crystal, symmetry, system, theory, heat of formation [eV per atom]
Au2AgSn, P-6m2, -, r2SCAN meta-GGA, 0.00
orthorhombic LiGaF4, No. 65, -, r2SCAN meta-GGA, -3.00
rhombohedral Mg2CdZn3, No. 166, -, r2SCAN meta-GGA, -0.09
orthorhombic W3B2P2, No. 65, ISPIN = 1, DFT (PBE), -0.18
L12 Pt3In, No. 221, -, PET-OMAD-S (machine-learned potential), -0.37
rhombohedral RbBiTi2O6, No. 160, -, r2SCAN meta-GGA, -2.59
monoclinic LaLuO3, No. 11, -, HSE06 hybrid DFT, -3.52
Ti2SnC MAX phase, -, -, r2SCAN meta-GGA, -0.80
cubic Cs2PbNiCl6, No. 225, -, r2SCAN+rVV10, -1.74
tetragonal Rh2BeH2, No. 139, -, r2SCAN meta-GGA, -0.22
KNaSn2Br6, R3, -, r2SCAN+rVV10, -1.22
orthorhombic NdTiNbO6, No. 19, -, r2SCAN meta-GGA, -3.37